First-principles data

Formula & Space group & System & Functional & Remark & Resistivity from phonons at 300 K (in the basal plane) [μΩ cm] & Resistivity from phonons at 300 K (along c) [μΩ cm] & Electron-phonon coupling constant λ & Electrons' mean free path at 300 K [nm] \\
\hline
Mg3Sc3Pt2 & P-62m, No. 189 & - & DFT (r2SCAN) & - & 33.38 & 45.00 & 0.410 & 4.816 \\
TaHfInC & P-3m1, No. 164 & using the TaNbInC cell parameters & DFT (PBEsol) & - & 25.37 & 66.02 & 0.234 & 10.79 \\
Sc3Ru2Al & P4/mmm & - & DFT (r2SCAN) & - & 8.212 & 19.39 & 0.250 & 13.70 \\
Ti2MoCu & P4/mmm, No. 123 & - & DFT (r2SCAN) & - & 32.59 & 29.98 & 0.658 & 3.093 \\
Ti4AlSnC2 & P-6m2, No. 187 & - & DFT (PBEsol) & - & 11.92 & 27.73 & 0.187 & 12.31 \\
BaMgIn3 & I-4m2, No. 119 & - & DFT (r2SCAN) & - & 23.75 & 51.78 & 0.397 & 9.377 \\
TaWTiC3 & R3 & - & DFT (PBEsol) & doubtful & 97.87 & 130.8 & 2.040 & 0.845 \\
LuZrN2 & R-3m, No. 166 & - & DFT (r2SCAN) & - & 14.35 & 14.39 & 0.505 & 8.054 \\